r2SCAN+rVV10 predicts that Pt(111) on In2O3(110) (bixbyite structure) (remark: this method failed a lab check: a work of adhesion's change between two substrates) has a work of separation (WoS) of 1.75 J/m² and an adhesion energy Wad (capped at twice the metal's surface energy) of 1.75 J/m².
r2SCAN+rVV10 predicts that R-3 MgPdF6(0001) on P4/mmm Ca3BN3(110) has a work of interfacial separation of 2.64 J/m² and a shortest nearest-neighbour distance across the interface of 1.61 angstrom.
r2SCAN+rVV10 gives Fm-3m LiI(111) on R3m InGaZnO4(11-20) a work of interfacial separation of 0.848 J/m², a shortest nearest-neighbour distance across the interface of 1.81 angstrom and an interface dipole Δ of 0.0772 eV.
r2SCAN+rVV10 predicts that Ti-terminated Ti2SnC(0001) covered by Ag(001) has a work of separation (WoS) of 3.36 J/m², an adhesion energy Wad (capped at twice the metal's surface energy) of 2.59 J/m², an angle of contact of 0 deg and an equilibrium interface separation deq of 2.32 angstrom.
r2SCAN+rVV10 gives Fdd2 Sr3P4(010) on I4/mmm Ba2ZrO4(001), fit 2 a work of interfacial separation of 0.549 J/m², a shortest nearest-neighbour distance across the interface of 2.46 angstrom and an interface dipole Δ of 0.809 eV.
r2SCAN+rVV10 gives cubic YN(100) on an orthorhombic GeAsSe(001) substrate a work of interfacial separation of 0.58 J/m², a shortest nearest-neighbour distance across the interface of 3.06 angstrom and an interface dipole Δ of -0.38 eV.
r2SCAN+rVV10 gives P42/mnm SnO2(100) on P-3m1 La2O2S(01-11) a work of interfacial separation of 0.88 J/m², a shortest nearest-neighbour distance across the interface of 2.02 angstrom and an interface dipole Δ of 1.43 eV.
r2SCAN+rVV10 gives orthorhombic CsS(010) on a triclinic Ca2V2O7(001) substrate a work of interfacial separation of 0.621 J/m², a shortest nearest-neighbour distance across the interface of 2.36 angstrom and an interface dipole Δ of -2.07 eV.